1. In<sub>3</sub>AsSe<sub>3</sub> (space group Pmn2<sub>1</sub>): r²SCAN+rVV10 C<sub>44</sub> 19.3 GPa, C<sub>55</sub> 23.5 GPa, C<sub>66</sub> 5.6 GPa
2. LiCoPdO4 (space group Imma): r²SCAN+U C<sub>44</sub> 89.7 GPa, C<sub>55</sub> 84.5 GPa, C<sub>66</sub> 53.5 GPa
3. PtAu<sub>2</sub>Zn<sub>3</sub> (space group P4/mmm): r²SCAN C<sub>11</sub> 156 GPa, C<sub>12</sub> 154 GPa, C<sub>13</sub> 144 GPa, C<sub>33</sub> 159 GPa, C<sub>44</sub> 52.2 GPa, C<sub>66</sub> 44.8 GPa
4. Zr<sub>3</sub>NiIr<sub>2</sub>GaAl<sub>2</sub> (space group Amm2): r²SCAN C<sub>11</sub> 197 GPa, C<sub>12</sub> 150 GPa, C<sub>13</sub> 151 GPa, C<sub>22</sub> 256 GPa, C<sub>23</sub> 100 GPa, C<sub>33</sub> 255 GPa
5. Sc<sub>4</sub>PdGe<sub>3</sub> (space group Pmm2): r²SCAN C<sub>11</sub> 142 GPa, C<sub>12</sub> 95.2 GPa, C<sub>13</sub> 51.9 GPa, C<sub>22</sub> 146 GPa, C<sub>23</sub> 57.2 GPa, C<sub>33</sub> 193 GPa
6. La<sub>4</sub>CoRh (space group C2/m): r²SCAN C<sub>46</sub> 5.4 GPa
7. Ba<sub>2</sub>LaAl<sub>2</sub>P<sub>4</sub> (space group C2/m): r²SCAN+rVV10 C<sub>11</sub> 112 GPa, C<sub>12</sub> 30.3 GPa, C<sub>13</sub> 26.9 GPa, C<sub>22</sub> 87.6 GPa, C<sub>23</sub> 38.7 GPa, C<sub>33</sub> 88.8 GPa
8. Ba<sub>2</sub>MnNbO<sub>6</sub> (space group I4/mmm): r²SCAN+U C<sub>11</sub> 321 GPa, C<sub>12</sub> 96.2 GPa, C<sub>13</sub> 90.3 GPa, C<sub>33</sub> 171 GPa, C<sub>44</sub> 91.5 GPa, C<sub>66</sub> 89.0 GPa
9. Au5Zn (space group Cmmm): r²SCAN C<sub>11</sub> 161 GPa, C<sub>12</sub> 145 GPa, C<sub>13</sub> 140 GPa, C<sub>22</sub> 164 GPa, C<sub>23</sub> 131 GPa, C<sub>33</sub> 168 GPa
10. Ca<sub>2</sub>Ag<sub>2</sub>In<sub>3</sub> (space group C2/m): r²SCAN C<sub>44</sub> 39.0 GPa, C<sub>55</sub> 21.6 GPa, C<sub>66</sub> 19.5 GPa, C<sub>15</sub> 1.8 GPa, C<sub>25</sub> 3.2 GPa, C<sub>35</sub> 5.8 GPa
11. AgAuTa<sub>2</sub>S<sub>4</sub> (space group P-3m1): r²SCAN C<sub>11</sub> 176 GPa, C<sub>12</sub> 45.4 GPa, C<sub>13</sub> 69.0 GPa, C<sub>33</sub> 328 GPa, C<sub>44</sub> 14.9 GPa, C<sub>14</sub> 0.1 GPa
12. Ag<sub>5</sub>Si<sub>2</sub>S<sub>7</sub> (space group Cc): r²SCAN C<sub>46</sub> 2.6 GPa